Calculated properties

DFT (r2SCAN) predicts that Ag$_{2}$FeSnS$_{4}$ [I$\bar{4}$2m, #121] has a bulk modulus of 61 GPa.

M08-SO predicts that Ba$_{2}$Ag$_{2}$S$_{2}$Se [C2/m, #12] has a theoretical smallest direct gap of 3.780 eV.

r2SCAN+rVV10 predicts that NaScTe4 [P4/nbm] has an energy above hull of 55 meV/atom, a cohesive energy of 3.45 eV/atom, a density of 5.57 g/cm³ and a formation energy with spin-orbit coupling of -0.878 eV/atom.

DFT (r2SCAN) predicts that ZnSc$_{3}$N$_{2}$ [P6$_{3}$/mmc, #194] has a volume of 14 Å³/atom.

HISS gives FeCo$_{2}$Ir$_{2}$ZnGa$_{2}$ [P4mm, #99] (1 + 1 superlattice) a net magnetic moment of 0.8 μB/atom.

DFT (r2SCAN) predicts that a W$_{2}$Ge(001) slab [P4/mmm, #123] (slab: large) has an adsorption energy of H2O by r2SCAN of -0.28 eV, an adsorption energy of NH3 by r2SCAN of -0.69 eV and an adsorption energy of H2O less that of NH3 by r2SCAN of 0.41 eV.

r2SCAN+rVV10 predicts that Re$_{2}$O$_{3}$Cl$_{7}$ [P2$_{1}$/c, #14] has an electrons per atom (filled shells, Re 5d) of 4.3, a band centre from the valence band top (filled shells, Re 5d) of -5.62 eV, an electrons per atom (filled shells, O 2p) of 4.4, a band centre from the valence band top (filled shells, O 2p) of -5.02 eV, an electrons per atom (filled shells, Cl 3p) of 5.3 and a band centre from the valence band top (filled shells, Cl 3p) of -2.73 eV.

DFT (PBEsol) predicts that MnPd$_{7}$ [Fm$\bar{3}$m, #225] (remark: not the ground state) has a lowest optical phonon at the zone centre (negative if imaginary) of 93.94 cm⁻¹.

DFT (r2SCAN) predicts that TiTaAuC [R3m, #160] has a field gradient Vzz (Ti) of 0.99 ×10²¹ V/m², a field gradient's asymmetry (Ti) of 0.00, a quadrupole coupling size (Ti) of 5.92 MHz, a highest NQR line (Ti) of 1.27 MHz, a field gradient Vzz (Ta) of 12.5 ×10²¹ V/m² and a field gradient's asymmetry (Ta) of 0.00.

B3PW91 predicts that C$_{4}$H$_{8}$N$_{3}$O$_{4}$As [P1, #1] (on the lattice of C4H8N3O4P) has a theoretical smallest direct gap of 5.063 eV.

DFT (r2SCAN) predicts that K3NaTh2O6 [C2/c] has a shear modulus of 31.5 GPa, a Young's modulus of 81.0 GPa, a Poisson ratio of 0.29, a density of 5.45 g/cm³, a hydrostatic bulk modulus of 61.8 GPa and a universal anisotropy index of 0.53.

DFT (r2SCAN) predicts that a TiNi$_{4}$Al$_{5}$(110) slab [P4/mmm, #123] (6.0 Å film) has a work function of 4.6 eV.

r2SCAN, from the Fermi surface predicts that ScRh$_{4}$Zn$_{3}$ [R$\bar{3}$m, #166] has a mean plasma frequency of 5.23 eV.

DFT (r2SCAN) gives La12Co7Al [R-3] an elastic constant (C11) of 46.1 GPa, an elastic constant (C12) of 18.8 GPa, an elastic constant (C13) of 15.4 GPa, an elastic constant (C33) of 58.1 GPa, an elastic constant (C44) of 10.5 GPa and an elastic constant (C14) of -4.7 GPa.

DFT (r2SCAN) gives CuZn$_{2}$AlSe$_{4}$ [I$\bar{4}$2m, #121] a strongest infrared line of 350 cm⁻¹, a strength of the strongest infrared line of 628 km/mol per formula unit, a strength per volume of all the infrared lines of 9.29 km/mol per Å³, a share of the strongest infrared line in the strength of all of 38 % and a highest vibration at Γ, without the longitudinal shift of 350 cm⁻¹.

r2SCAN+rVV10 predicts that ScSe [Cmcm] has a nearest neighbours (Sc–Se) of 2.69 Å.